DFT results

Task: estimate the the study of doping limits (r²SCAN+rVV10, against HSE06's band edges) result for rock-salt MgSe (space group Fm-3m).
Answer: n-type doping limit (E_CBM − EF) -0.31 eV, VBM-referenced Fermi energy at the hole-doping limit -0.15 eV and lesser of the p-type doping limit above EV and the n-type doping limit below EC -0.31 eV

Q: What does r²SCAN+U give for LiCuPtO4 (space group Imma)?
A: The Cu spin moment magnitude (with SOC) is 0.48 μB, the Pt spin moment magnitude (with SOC) is 0.18 μB and the net spin magnetisation including spin-orbit coupling is 0.07 μB per formula unit.

Q: What does HSE06 + SOC give for holes in CaLu2O4 (space group Fd-3m)?
A: The thermopower at 600 K for a doping level of 1e+18 cm⁻³ is 829 μV K⁻¹, the thermopower at 600 K for a doping level of 1e+19 cm⁻³ is 631 μV K⁻¹, the thermopower at 600 K for a doping level of 1e+20 cm⁻³ is 432 μV K⁻¹ and the thermopower at 600 K for a doping level of 1e+21 cm⁻³ is 235 μV K⁻¹.

Q: What does r²SCAN+U give for SrMgV(PO4)2 (space group P-1) (temperature: 300 K)?
A: The cubic-to-harmonic force ratio in percent at classical thermal displacements is 13, the percentage contribution of four-phonon processes to the scattering of heat-carrying phonons is 11 and the percentage of lattice thermal conductivity from wave-like tunnelling is 15.

Q: What does r2SCAN give for Nb2N (space group Pnnm)?
A: The modulus of rigidity (G) is 131 GPa, the E is 338 GPa, the ν is 0.29, the D_calc is 8.22 g/cm³, the B is 264 GPa and the AU is 0.08.
Experiment gives Nb2N (hexagonal, P63/mmc) a density of 8.31 g/cm³ (theoretical (X-ray) density).

Task: estimate the r2SCAN result for Zr2TiNi2Pd2As4 (space group Pm).
Answer: plasma energy ħω_p 1.07 eV, r.m.s. Fermi speed 1.92 ×10⁵ m/s, ρλ 89.7 ×10⁻¹⁶ Ω m², plasma frequency along the direction where it is lowest 0.81 eV, maximum plasma frequency 1.20 eV and ρ × λ (best axis) 66.3 ×10⁻¹⁶ Ω m²

Task: estimate the r2SCAN result for Zr2PdAu3Al2 (space group P3m1).
Answer: Pd–Al nearest-neighbor distance 2.60 Å, Au–Al nearest-neighbor distance 2.67 Å, Zr–Pd nearest-neighbor distance 2.82 Å and Zr–Au nearest-neighbor distance 2.83 Å

Task: estimate the r2SCAN result for CaAuF6 (space group P-1).
Answer: modulus of rigidity (G) 20.7 GPa, E 53.2 GPa, ν 0.28, D_calc 5.18 g/cm³, B 36.9 GPa and AU 5.8

Q: What does r2SCAN give for CmAlH6 (space group R-3m)?
A: The energy above the hull (EAH) is 4 meV/atom, the cohesion energy is 3.01 eV per atom, the D_calc is 6.57 g/cm³, the total magnetization is 0.00 μB per formula unit and the SOC-corrected formation energy is -0.327 eV per atom.

Q: What does LAK give for CoPt (space group P-3m1) (biaxially strained by +1% in the (0001) plane, cell otherwise fixed)?
A: The magnetic moment is 1.18 Bohr magnetons per atom.
In experiments on unstrained CoPt (L1_0, P4/mmm), the saturation moment per atom is 0.95 μB (sample only partially ordered, neutron diffraction).

Task: estimate the HSE06 result for Mg_Y in YWN3 (space group C2/c) (4e Wyckoff site, (x, y, z) = (0, 0.09, 0.25)).
Answer: Ec − ε(0/+) 3.03 eV and Ec − ε(-/0) 3.03 eV

Task: estimate the r²SCAN with HSE06 band edges result for P_Ga in zinc-blende GaAs (Δμ at the growth limit of lowest defect ΔHf).
Answer: formation energy with the Fermi level at midgap 1.91 eV

Q: What does r2SCAN give for Nb4SnC2Te (space group P-6m2)?
A: The width of the hyperbolic region is 0.00 eV and the interband ε2 averaged over 800–2500 nm is 38.

Q: What does HSE06 give for perovskite GdTiO3?
A: The max. abs. magnetic moment per Gd atom (within atomic spheres) is 6.86 μB and the max. abs. magnetic moment per Ti atom (within atomic spheres) is 0.67 μB.

Task: estimate the r²SCAN with HSE06 band edges result for Be vacancy in BeSiAsP (space group Cc) (in the growth that favours it most) (remark: further charges may be stable).
Answer: E_f(q = +2, EF = E_VBM) 2.42 eV, E_f(q = +1, EF = E_VBM) 2.85 eV, E_f(q = 0, EF = E_VBM) 2.94 eV, E_f(q = -1, EF = E_VBM) 3.21 eV and E_f(q = -2, EF = E_VBM) 3.96 eV

Task: estimate the r²SCAN+rVV10 with HSE06 band edges result for the GeBi2Te4/HfS2 vdW heterojunction.
Answer: conduction band offset of GeBi2Te4 with respect to HfS2 0.0613 eV

Q: What does r2SCAN give for Ba4SbTe2Br (space group I4/mmm)?
A: The ΔEf is -1.99 eV per atom.

Q: What does HSE06 + SOC give for holes in the valence band of Sr3GaN3 (space group P6_3/m)?
A: The max. power factor/τ (T = 300 K) is 22 ×10¹⁰ W/(m K² s), the max. power factor/τ (T = 600 K) is 38 ×10¹⁰ W/(m K² s) and the max. power factor/τ (T = 900 K) is 48 ×10¹⁰ W/(m K² s).

Task: estimate the r2SCAN result for ordered Ba0.5Ca0.5MgGe (space group P-3m1) (temperature: 300 K) (remark: metallic, and in good metals electrons carry most of the heat; the lattice part leaves out scattering by electrons, so may be too high).
Answer: a-axis lattice thermal conductivity 1.4 W m-1 K-1, κL along b 1.4 W m-1 K-1 and lattice thermal conductivity along the c axis 0.72 W m-1 K-1

Task: estimate the mBJ result for CaPdO3 (space group P6_3/mmc) (at 8 GPa).
Answer: computed bandgap 2.61 eV

Task: estimate the r²SCAN+rVV10 result for MoBr6 (space group R-3).
Answer: energy above the hull (EAH) 2 meV/atom, cohesion energy 2.62 eV per atom and D_calc 4.79 g/cm³

Task: estimate the r²SCAN+U+rVV10 result for InTi2I6 (space group C2).
Answer: me* 6.50 m_0

Q: What does HSE06 give for Be4Sn4P6BiSb (space group P1)?
A: The ΔH_mix relative to Be2Sn2P3Sb (C2) and Be2Sn2P3Bi (C2) is 0.547 meV/atom.

Q: What does r2SCAN give for ZrNb2Sb (space group Cmcm)?
A: The computed Eg (with SOC) is 0.00 eV.

Q: What does r2SCAN give for SrPd4O8 (space group R-3m)?
A: The modulus of rigidity (G) is 38.3 GPa, the E is 99.8 GPa, the ν is 0.30, the D_calc is 5.37 g/cm³, the B is 77.2 GPa and the AU is 1.9.

Q: What does r²SCAN+rVV10 give for Rb2VTe3 (space group P-1)?
A: The separation of the two highest valence bands in the VBM spin channel is 0.18 eV.

Task: estimate the r²SCAN+rVV10 result for Nb3N2 (space group P6_322).
Answer: modulus of rigidity (G) 134 GPa and E 349 GPa

Task: estimate the r²SCAN+rVV10 result for Na2CeThTe4 (space group P2/m).
Answer: D(EF) 0.69 per eV per atom

Task: estimate the r²SCAN+rVV10 result for Hg3Te2Br2 (space group I2_13).
Answer: n-type DOS effective mass 1.2 m_0, effective conduction band density of states (300 K) 3.2e+19 cm⁻³, splitting between the lowest and second-lowest conduction bands 0.00 eV, hole mass 1.7 m_0, density of states effective mass of holes 7.3 m_0 and VB effective density of states at 300 K 5e+20 cm⁻³

Q: What does r²SCAN+rVV10 give for ordered GeS1.5Se0.5 (space group Pm) (constrained to the Hf2S3Se lattice)?
A: The lowest optical-branch frequency at the BZ center (negative for an imaginary mode) is 86.51 cm^-1.

Q: What does r²SCAN+U+rVV10 give for NiI3 (space group C2/m)?
A: The Ni–I nearest-neighbor distance is 2.67 Å.

Q: What does r2SCAN give for Ca3Ga2Ge3O12 (space group Ia-3d)?
A: The rate of change of the band gap with pressure is 50.8 meV/GPa, the computed slope of Eg versus the natural logarithm of volume is -7.52 eV, the computed direct band gap deformation potential ∂Eg,dir/∂ln V is -7.52 eV and the B is 148 GPa.
When it is measured, the bulk modulus is 165 GPa (garnet, single crystal, from measured elastic constants, Brillouin scattering).